Calculated properties

Compound & Symmetry & Case & Theory & Remark & Result \\
\hline
2H-aluminium nitride & - & oxygen-vacancy pair (O_N–V_N) & DFT-HSE06 & O_N–v_N(+4) may not be converged & metastable (+4/+3) CTL above the VBM 0.51 eV; metastable (+4/+3) CTL below the CBM 5.09 eV \\
zinc-blende gallium monoarsenide & #216 & selenium-silicon pair (Se_As–Si_Ga) & DFT-HSE06 & - & metastable (+2/+1) CTL above the VBM 1.14 eV; metastable (+2/+1) CTL below the CBM 0.21 eV; metastable (+1/0) CTL above the VBM 1.02 eV; metastable (+1/0) CTL below the CBM 0.33 eV \\
monoclinic hafnium(IV) oxide & - & carbon-lithium pair (C_O–Li_i) & DFT-r2SCAN & C_O–Li_i(+5) may not be converged & metastable (+6/+5) CTL above the VBM 0.28 eV; metastable (+5/+4) CTL above the VBM 1.81 eV \\
α-quartz silicon(IV) oxide & #154 & germanium-germanium pair (Ge_Si–Ge_Si) & PBE0 & Ge_Si–Ge_Si(-2) has rearranged away from the named sites; some electrons of Ge_Si–Ge_Si(-2) may be the host's own; the host may rearrange around Ge_Si–Ge_Si(-2) & metastable (-1/-2) CTL above the VBM 7.39 eV \\
red copper oxide (Cu2O) & #224 & chlorine incorporated on the oxygen sublattice (Cl_O) & DFT-HSE06 & the host may rearrange around Cl_O(-1) & metastable (0/-1) CTL above the VBM 1.14 eV; metastable (0/-1) CTL below the CBM 0.89 eV \\
beta-gallium sesquioxide & #12 & iron-sulfur pair (Fe_Ga–S_O) & DFT-HSE06 & Fe_Ga–S_O(+4) may not be converged & metastable (+4/+3) CTL above the VBM 1.64 eV; metastable (+4/+3) CTL below the CBM 2.54 eV \\
hexagonal lanthanum sesquioxide & - & germanium-hydrogen pair (Ge_La–H_i) & DFT-HSE06 & the host may rearrange around Ge_La–H_i(-2) & metastable (-1/-2) CTL above the VBM 2.76 eV; metastable (-1/-2) CTL below the CBM 2.54 eV \\
alpha-aluminum(III) oxide & #167 & yttrium-vacancy pair (Y_Al–V_Al) & DFT-r2SCAN & Y_Al–v_Al can rearrange into a lower defect & metastable (-1/-2) CTL above the VBM 0.98 eV; metastable (-2/-3) CTL above the VBM 1.39 eV \\